Simulation summary

formula  symmetry  case  method  result  measured
YVO4  I41/amd  -  DFT-PBEsol  lowest optical-branch frequency at the BZ center (negative for an imaginary mode) 87.88 cm^-1; coefficient of linear expansion at 300 K averaged over the three principal axes 3.815 10⁻⁶/K; thermodynamic Grüneisen parameter γth at 300 K 0.664; isobaric heat capacity at 300 K 111.72 J/(mol K); entropy at 298.15 K 115.50 J/(mol K)  linear thermal expansion coefficient 7.3 10⁻⁶/K, heat capacity 115 J/(mol K) (zircon, 298 K)
Zr3Fe2CoSn3  P-62m, no. 189  double counting: fixed, bands: pbesol, kelvin: 600  PBEsol+DMFT at 600 K with a fixed double counting  magnetic-ion share of the DMFT DOS at the gap edge where that share is smaller (0 if gapless or if a wide band sets the gap) 0.00 %; electronic heat capacity coefficient by DMFT 29.7 mJ/(mol K²)  -
ScMnCo2C  P4/mmm, no. 123  -  PBEsol+DMFT  γel 45.075 mJ/(mol K²)  -
Sr2BiVO6  Cmc2_1, no. 36  -  PBEsol, harmonic  upper bound over lower bound of the lowest phononic bandgap from DFT-PBEsol (taken as 1 without a gap) 1.08; zero-point vibrational energy calculated with PBEsol 58.1 meV atom⁻¹; PBEsol vibrational entropy S_vib at 298 K 251 J/(mol K)  -
Fe5NiAl6  Cmmm, no. 65  -  DFT (r2SCAN)  convex hull distance ΔE_hull 44 meV atom⁻¹; crystal binding energy relative to isolated atoms 4.41 eV atom⁻¹; density of states at the Fermi level 0.42 per eV per atom; Sommerfeld constant without mass enhancement 11.9 mJ/(mol K²); ρ 5.50 g/cc  -
Zr4ZnGa  I422, no. 97  -  DFT (r2SCAN)  convex hull distance ΔE_hull 17 meV atom⁻¹; crystal binding energy relative to isolated atoms 4.87 eV atom⁻¹; density of states at the Fermi level 0.67 per eV per atom; Sommerfeld constant without mass enhancement 9.54 mJ/(mol K²); ρ 6.87 g/cc  -
LiMgMn2GeAs  P4mm, no. 99  -  r2SCAN, quasi-harmonic to first order, at constant pressure, with the electrons' part, if any  CP (r²SCAN, T = 300 K) 143.4 J/(mol K)  -
CuSn  Pnma, no. 62  -  DFT (r2SCAN)  convex hull distance ΔE_hull 113 meV atom⁻¹; crystal binding energy relative to isolated atoms 3.46 eV atom⁻¹; density of states at the Fermi level 0.30 per eV per atom; Sommerfeld constant without mass enhancement 1.42 mJ/(mol K²); ρ 8.13 g/cc; E_form (SOC) 0.116 eV atom⁻¹  -
Hf3TiO2  C2/m, no. 12  lattice fixed to that of Hf3ZrO2  PBEsol+DMFT  γel 5.316 mJ/(mol K²)  -
SrAl2S4  Fddd  -  DFT (r2SCAN)  S_vib at 50 K 16.1 J/(mol K); S_vib at 100 K 56.0 J/(mol K); S_vib at 200 K 129.5 J/(mol K); S_vib at 298 K 186.2 J/(mol K); S_vib at 600 K 298.9 J/(mol K); S_vib at 1000 K 385.7 J/(mol K)  -
ScZrV2Bi2  I4mm, no. 107  lattice fixed to that of ScZrV2Sb2  PBEsol+DMFT  γel 9.384 mJ/(mol K²)  -
Cr2FeN  P6_3/mmc, no. 194  -  PBEsol+DMFT  γel 14.516 mJ/(mol K²)  -
SrCuRuO5  C2/c  -  r2SCAN+U  convex hull distance ΔE_hull 95 meV atom⁻¹; density of states at the Fermi level 0.42 per eV per atom; Sommerfeld constant without mass enhancement 8.00 mJ/(mol K²); ρ 5.49 g/cc  -
Mo3N  P6_322, no. 182  -  PBEsol+DMFT  γel 7.668 mJ/(mol K²)  -
La2AgCuO2Te2  P-4m2, no. 115  -  DFT (r2SCAN)  constant-volume heat capacity at 50 K 84.0 J/(mol K); constant-volume heat capacity at 100 K 134.4 J/(mol K); constant-volume heat capacity at 200 K 172.8 J/(mol K); constant-volume heat capacity at 298 K 185.6 J/(mol K); constant-volume heat capacity at 600 K 196.0 J/(mol K); constant-volume heat capacity at 1000 K 198.4 J/(mol K)  -
SrMnO3  Pm-3m  -  harmonic phonons (r2SCAN, with PBEsol+U's Born charges)  edge wavenumber ratio ν_high/ν_low for the first gap in the r2SCAN lattice vibration spectrum (1 in the absence of a gap) 1.19; ZPVE (r²SCAN) 61.1 meV atom⁻¹; vib. entropy (298 K, r2SCAN) 99.5 J/(mol K); constant-volume heat capacity at 298 K (r2SCAN, harmonic approximation) 99.5 J/(mol K); frequency of the octahedral tilting phonon from r2SCAN (imaginary values given as negative) 63 cm^-1  -